Computed values

Crystal, Symmetry, System, Method, Remark, Result
AuSi, "Immm, no. 71", at the lattice parameters of CuSi, r2SCAN, -, lowest optical phonon at the zone centre (negative if imaginary) 33.23 cm⁻¹
LaIn2BiTe4, "P2/m, no. 10", +2.4% (001) biaxial strain, PBEsol, -, lowest optical phonon at the zone centre (negative if imaginary) 22.34 cm⁻¹
Cu3AsO2Se2, C2, -, r2SCAN, -, lowest optical phonon at the zone centre (negative if imaginary) 59.70 cm⁻¹
Pd6GeSi2, "P-6, no. 174", -, SevenNet-l3i5 (machine-learned potential), -, lowest optical phonon at the zone centre (negative if imaginary) 46.95 cm⁻¹
Na2NiZnO4, "P2/m, no. 10", -, SOGGA, -, lowest optical phonon at the zone centre (negative if imaginary) 138.8 cm⁻¹
SiBr2Cl, C2/m, at 0.5 GPa, LDA, -, lowest optical phonon at the zone centre (negative if imaginary) 38.53 cm⁻¹
CoNi2Cd3, "P4/mmm, no. 123", -, PBEsol, -, lowest optical phonon at the zone centre (negative if imaginary) 100.4 cm⁻¹
HfIn2Tl, I-4m2, -, PET-OMat-S (machine-learned potential), -, lowest optical phonon at the zone centre (negative if imaginary) 49.71 cm⁻¹
YSc4Pt5, "P4/mmm, no. 123", -, MACE-MPA-0 (machine-learned potential), -, lowest optical phonon at the zone centre (negative if imaginary) 35.79 cm⁻¹
SrZrO3, "R3c, no. 161", -, r2SCAN, doubtful, lowest optical phonon at the zone centre (negative if imaginary) -39.99 cm⁻¹; mean electronic relative permittivity 4.239; long-wavelength refractive index (mean over directions) 2.059; birefringence (extraordinary less ordinary index) -0.029
Cu2Ag3, Immm, on the lattice of Au2Ag3, SevenNet-l3i5 (machine-learned potential), -, lowest optical phonon at the zone centre (negative if imaginary) 33.20 cm⁻¹
AlIn3Se4, "Pm-3m, no. 221", -, PET-OMat-S (machine-learned potential), -, lowest optical phonon at the zone centre (negative if imaginary) -28.16 cm⁻¹
Be4IrGa, "F-43m, no. 216", -, PBEsol, -, lowest optical phonon at the zone centre (negative if imaginary) 182.4 cm⁻¹; mean lattice thermal conductivity at 300 K 20.29 W/(m K); mean lattice thermal conductivity at 300 K with a single isotope of each element 20.48 W/(m K)
Zr2TiNb6, "Fmmm, no. 69", 9 GPa, r2SCAN, -, lowest optical phonon at the zone centre (negative if imaginary) 96.37 cm⁻¹
TaNbCo3Cu, "R3m, no. 160", -1.5% (0001) biaxial strain, r2SCAN, -, lowest optical phonon at the zone centre (negative if imaginary) -83.49 cm⁻¹
K2Li2SeTe, "P4mm, no. 99", -, HISS, -, lowest optical phonon at the zone centre (negative if imaginary) 80.94 cm⁻¹